## a-(HfO2)0.623(Al2O3)0.198(SiO2)0.18
r²SCAN+rVV10 results
remark: a learned potential made the glass
density (d): 6.715 g/cm3
E-modulus: 140.763 GPa
average cation coordination: 5.462
average bond length: 1.976 Å
formation energy E_f: -3.445 eV per atom

## AuCuBr6 in No. 147
r2SCAN results
theoretical density: 5.674 g/cm3
mean nearest-neighbor separation: 2.544 Å
unit-cell edge length a: 6.603 Å
unit cell dimension c: 17.21 Å

## LiMnP3O9 in P212121
r²SCAN+U results
theoretical density: 3.09 g/cm3
energy relative to competing phases: -9 meV atom⁻¹

## NaCuAl2Te4 in Pmn21
r²SCAN+rVV10 results
theoretical density: 4.48 g/cm3
energy relative to competing phases: 61 meV atom⁻¹
cohesive energy Ec: 3.39 eV per atom

## amorphous Hf55Zr45 oxide
r²SCAN+rVV10 results
remark: a learned potential made the glass
mass per unit volume: 7.59 g/cm3

## WOsBe in No. 46
r2SCAN results
theoretical density: 17.26 g/cm3
energy relative to competing phases: -47 meV atom⁻¹
cohesive energy Ec: 6.87 eV per atom
total DOS at the Fermi energy: 0.58 per eV per atom

## La8MgAl2 in No. 71
r2SCAN results
theoretical density: 5.57 g/cm3

## amorphous As35Ge15Se50
r²SCAN+rVV10 results
remark: a learned potential made the glass
mass per unit volume: 4.42 g/cm3